Calculated properties

[r2SCAN+rVV10] amorphous SiYAlOx (Si:Y:Al = 52:37:11) (remark: a learned potential made the glass): vibrational entropy at 300 K = 2.00 k_B per atom, zero-point energy = 87.8 meV/atom
[r²SCAN] Fe4Co (space group R-3m): energy above hull = 7 meV/atom, cohesive energy = 4.78 eV/atom, states at Fermi level = 0.37 per eV per atom, unenhanced Sommerfeld coefficient = 4.30 mJ/(mol K²), density = 8.13 g/cm³
[r²SCAN] Zr5Zn (space group P4/mmm): energy above hull = 44 meV/atom, cohesive energy = 5.05 eV/atom, states at Fermi level = 1.32 per eV per atom, unenhanced Sommerfeld coefficient = 18.72 mJ/(mol K²), density = 6.62 g/cm³
[r²SCAN] HfCoPtZn (space group F-43m): energy above hull = 26 meV/atom, cohesive energy = 5.21 eV/atom, states at Fermi level = 0.28 per eV per atom, unenhanced Sommerfeld coefficient = 2.60 mJ/(mol K²), density = 13.68 g/cm³, formation energy with spin-orbit coupling = -0.653 eV/atom